DFT results

Within r2SCAN with HSE06 band edges, the point defect Cl_O in kyanite-type Al2GeO5 (space group No. 2) (2i site at (0.05, 0.29, 0.06)) is found to have a N_unpaired (q = +1) of 0.00, a N_unpaired (q = 0) of 1 and a N_unpaired (q = -1) of 0.00. EuOsRhB2 (space group No. 22) was studied in DFT-r2SCAN, where its Os–B nearest-neighbor distance equals 2.05 Å, its Rh–B nearest-neighbor distance equals 2.11 Å and its Eu–B nearest-neighbor distance equals 2.89 Å. The point defect P_Si in SiSe2 (space group No. 14) (lattice site 4e (0.36, 0.2, 0.36), growth environment where the defect forms most readily) was studied in r2SCAN+rVV10 with HSE06 band edges, where its formation energy E_f of the defect with charge +1 for a Fermi level at the top of the valence band equals -0.78 eV, its formation energy E_f of the defect with charge 0 for a Fermi level at the top of the valence band equals 0.84 eV and its formation energy E_f of the defect with charge -1 for a Fermi level at the top of the valence band equals 2.75 eV. Ta3VRu4 (space group Pmmm) was studied in DFT-r2SCAN, where its Bader partial charge averaged over Ta sites equals 1.25 e, its Bader partial charge averaged over V sites equals 1.00 e and its Bader partial charge averaged over Ru sites equals -1.19 e. Within DFT-PBEsol, Nb3Ru2Mo4 (space group No. 164) (remark: doubtful) is found to have a D(E) averaged from about 0.2 eV below to about 0.2 eV above EF of 0.951 states/eV per atom. YCu2Sn2 (space group No. 12) was studied in DFT-r2SCAN, where its partial DOS of Y 4d states at EF per eV and Y atom equals 0.43, its partial DOS of Cu 3d states at EF per eV and Cu atom equals 0.054, its partial DOS of Sn 5s states at EF per eV and Sn atom equals 0.027 and its partial DOS of Sn 5p states at EF per eV and Sn atom equals 0.20. Ba2TiSnSe6 (space group Fm-3m) was studied in v2-sregTM, where its calculated bandgap energy equals 0.0 eV. Within r2SCAN+U, Li2MnF5 (space group No. 15) is found to have a Bader partial charge averaged over Li sites of 0.92 e, a Bader partial charge averaged over Mn sites of 2.04 e and a Bader partial charge averaged over F sites of -0.78 e. Within DFT-r2SCAN, Sc3PdGa3Ge2 (space group No. 189) is found to have a shear elastic modulus of 43.8 GPa, a tensile modulus of 115 GPa, a Poisson's ratio ν of 0.31, a crystallographic density Dx of 6.31 g cm⁻³, a bulk modulus of 102 GPa and a universal anisotropic index of 1.6. La2NBr2F (space group Ibam) (gap: G0W0, wavelength: 589, thickness: 500) was studied in r2SCAN with independent particles and G0W0's gap, at long wavelengths, where its static refractive index in the independent-particle approximation equals 2.03 and its Δn(ω→0) in the IPA equals 0.055. Within DFT-HSE06, a disordered solid solution of SrZrxSn1−xO3 (x = 0.25) (space group No. 62) is found to have a calculated energy gap including spin-orbit interaction of 4.40 eV and a calculated smallest valence-to-conduction band separation at the same k-point of 4.57 eV. TiAs2S6 (space group No. 146) was studied in PET-OMAD-S+D3(BJ) (machine-learned potential), where its bulk modulus B equals 16 GPa. YLuPSbO8 (space group No. 119) (constrained to the YLuPAsO8 lattice) was studied in DFT-r2SCAN, where its frequency of the lowest Γ-point optical mode (negative values denote imaginary frequencies) equals -66.41 cm^-1, its one-third of the trace of the high-frequency dielectric tensor equals 3.432, its static refractive index n(0) averaged over directions equals 1.853 and its optical birefringence (extraordinary minus ordinary) equals 0.097. Sr3CaIr2O9 (space group P21/c) (at 600 K) was studied in DFT-r2SCAN, where its frequency ω at which the normalized cumulative κL of 100 nm grains reaches 50% equals 49 cm^-1 and its frequency ω at which the normalized cumulative κL of 100 nm grains reaches 90% equals 115 cm^-1. Within DFT-r2SCAN, Ca2Pd(PO4)2 (space group No. 12) is found to have a high-frequency dielectric constant of 3.13, a lattice contribution to the static dielectric constant of 10.4, a refractive index n of 1.77, an optical anisotropy Δn of 0.171, an optical reflectivity at photon energies below Eg of 0.077 and an electronic polarisability of 16.9 Å³ per formula unit. Within DFT-r2SCAN, CaSnSe2 (space group No. 123) is found to have a highest zone-center phonon frequency of the computed cell of 180.6 cm^-1. Within DFT-r2SCAN, Rh2Sn on O-terminated diamond(111) is found to have a specific interfacial energy of -0.88 J m⁻². In experiments on GaSI (phase not stated), the density is 3.74 g/cm³. GaSI (space group Pnnm) was studied in optB86b-vdW, where its crystallographic density Dx equals 4.08 g cm⁻³ and its signed distance to the hull of all other phases (positive above) equals 37 meV atom⁻¹. The point defect P_N in C6H5Cu2N5 (space group No. 14) (4e (0.36, 0.67, 0.88), μi from equilibrium with the host's decomposition phases) was studied in r2SCAN+rVV10 with HSE06 band edges, where its formation energy E_f of the defect with charge 0 for a Fermi level at the top of the valence band equals 1.94 eV. V2In (space group No. 139) was studied in DFT-r2SCAN, where its average volume per atom equals 16 A^3/atom. MoB4 (space group No. 194) was studied in DFT-r2SCAN, where its phonon contribution to the basal-plane electrical resistivity at 300 K equals 26.04 uOhm cm, its phonon-induced electrical resistivity in the c direction at 300 K equals 4.049 uOhm cm, its λ equals 0.204 and its average distance an electron travels between collisions at 300 K equals 26.53 nm. Within DFT-r2SCAN, ZnBe3Te4 (space group No. 215) is found to have a NLO coefficient d_powder of 13.4 pm/V, a d_max for E(2ω) ∥ E(ω) of 18.3 pm/V, a refractive index n of 2.668 and a Miller δ of 0.058 pm/V. Hg6SSe5 (space group P3m1) was studied in DFT-r2SCAN (remark: without LO-TO splitting), where its maximum zone-center phonon frequency (no LO-TO splitting) equals 244 cm^-1. CaSiSeO6 (space group No. 149) was studied in r2SCAN+rVV10, where its average volume per atom equals 11 A^3/atom. FeRh2In (space group No. 123) (parallel magnetic moments) was studied in AM05, where its D(E) averaged from about 0.4 eV below to about 0.4 eV above EF equals 0.877 states/eV per atom, its DOS spin polarization near EF equals -63.64 % and its highest spin magnetic moment among all atomic sites equals 3.259 μ_B. YPt6Sb (space group P4/mmm) was studied in DFT-r2SCAN (remark: metallic, and in good metals electrons carry most of the heat), where its K/μ equals 3.79, its longitudinal wave velocity equals 3.97 km s⁻¹, its transverse sound velocity equals 1.76 km s⁻¹, its average sound velocity equals 1.98 km s⁻¹, its Debye temperature TD equals 230 K and its minimum phonon thermal conductivity equals 0.63 W/m-K. BBr2F (space group No. 2) was studied in DFT-r2SCAN, where its magnetization M equals 0.0 μB/atom. ZrNiRhZn (space group No. 216) was studied in DFT-r2SCAN, where its volume-specific absorption cross-section σ_abs/V of a small sphere in H₂O (400–700 nm) equals 12 μm²/μm³ and its volume-specific absorption cross-section σ_abs/V of a small sphere in H₂O (700–1350 nm) equals 8.4 μm²/μm³. Within DFT-r2SCAN, Ba2SrWO6 (space group No. 12) is found to have a calculated bandgap energy of 3.3 eV. the tetragonal AgIn5Se8 (001)/cubic GeTe (100) heterojunction was studied in r2SCAN+rVV10 with HSE06 band edges, where its valence band step from GeTe to AgIn5Se8 equals -1.46 eV and its conduction band step from GeTe to AgIn5Se8 equals -0.562 eV. Within r2SCAN+rVV10, LiCmPo2 (space group No. 166) is found to have an effective mass of holes in the a–b plane of 1.3 m₀ and a hole effective mass along the c axis of 0.28 m₀. a defect chalcopyrite ZnIn2Te4(100) slab (top layer Te, then Te and ZnIn2, from the bulk band edges) was studied in r2SCAN+rVV10, where its surface ionisation energy equals 5.8 eV.